DFT results

Within HSE06 + spin-orbit coupling, electron transport in TiRb2F6 in #186 (remark: The electrons are so heavy that they may hop rather than move in bands, which the calculation assumes) is found to have a thermopower at 900 K for a doping level of 1e+18 cm⁻³ of -914 μV/K, a thermopower at 900 K for a doping level of 1e+19 cm⁻³ of -715 μV/K, a thermopower at 900 K for a doping level of 1e+20 cm⁻³ of -516 μV/K and a thermopower at 900 K for a doping level of 1e+21 cm⁻³ of -316 μV/K. PdRhBa3 in #11 was studied in r2SCAN, where its magnetization equals 0.025 T and its electron spin polarisation at εF equals 4 %. Ga6CaTe10(20-1) surface in #5 was studied in r2SCAN+rVV10 (remark: may be polar), where its E_surf equals 0.42 J/m^2. SrO in #194 was studied in HSE06, where its calculated band gap equals 4.53 eV. Measurements on SrO (phase not stated) find a band gap of 5.7 eV (indirect, approximate). Within HSE06 + spin-orbit coupling, SrLi4P2 in #166 is found to have an intrinsic a-axis thermopower at 900 K of 46 μV/K and a c-axis Seebeck coefficient αc (undoped, T = 900 K) of -750 μV/K. Hf3CP2 in #164 was studied in r2SCAN, where its NN Hf–C separation equals 2.37 Å and its NN Hf–P separation equals 2.57 Å. Ga2Ta5As in #69 was studied in r2SCAN, where its density of states at the Fermi energy including spin-orbit interaction equals 0.50 per eV per atom. Mn2CaO6 in #12 was studied in r2SCAN+U, where its shear modulus equals 54.8 GPa, its Young's modulus of elasticity equals 142 GPa, its Poisson ratio equals 0.30, its crystallographic density Dx equals 3.85 g cm⁻³, its incompressibility K equals 112 GPa and its A^U equals 0.77.